Within DFT-r2SCAN, the 99Ru Mössbauer spectrum of V6Mn5Ru (Immm) is found to have an isomer shift against Ru metal (Ru) of 0.21 mm/s, a quadrupole coupling (Ru) of 0.03 mm/s, a field gradient Vzz (Ru) of 0.35 ×10²¹ V/m² and a field gradient's asymmetry (Ru) of 0.84. Within DFT-r2SCAN, 99Ru Mössbauer spectroscopy of RuCoLiF6 (P-31c) is found to have an isomer shift against Ru metal (Ru) of -0.81 mm/s, a quadrupole coupling (Ru) of 1.47 mm/s, a field gradient Vzz (Ru) of 19.0 ×10²¹ V/m² and a field gradient's asymmetry (Ru) of 0.00. 99Ru Mössbauer spectroscopy of RuCo2La6 (C2/m) was studied in DFT-r2SCAN, where its isomer shift against Ru metal (Ru) equals 0.41 mm/s, its quadrupole coupling (Ru) equals -0.36 mm/s, its field gradient Vzz (Ru) equals -4.60 ×10²¹ V/m² and its field gradient's asymmetry (Ru) equals 0.28. 99Ru Mössbauer spectroscopy of RuMgP (P4/nmm) was studied in DFT-r2SCAN, where its isomer shift against Ru metal (Ru) equals -0.44 mm/s, its quadrupole coupling (Ru) equals 0.16 mm/s, its field gradient Vzz (Ru) equals 2.13 ×10²¹ V/m² and its field gradient's asymmetry (Ru) equals 0.00. Within DFT-r2SCAN, 99Ru Mössbauer spectroscopy of RuFeTi6 (I4/mmm) is found to have an isomer shift against Ru metal (Ru) of 0.21 mm/s, a quadrupole coupling (Ru) of -0.09 mm/s, a field gradient Vzz (Ru) of -1.21 ×10²¹ V/m² and a field gradient's asymmetry (Ru) of 0.16.